Calculated properties

* HfV4W (F-43m): r²SCAN energy above the ground-state hull 26 meV atom⁻¹, E_coh per atom 5.53 eV per atom, electronic density of states at the Fermi level N(E_F) 1.70 per eV per atom, unenhanced Sommerfeld coefficient γ 24.00 mJ/(mol K²), ρ_calc 10.45 g cm⁻³, formation energy per atom including spin-orbit coupling -0.027 eV per atom
* MgMn2Pd3 (P2/m): r²SCAN energy above the ground-state hull 20 meV atom⁻¹, E_coh per atom 3.99 eV per atom, electronic density of states at the Fermi level N(E_F) 0.19 per eV per atom, unenhanced Sommerfeld coefficient γ 2.64 mJ/(mol K²), ρ_calc 8.34 g cm⁻³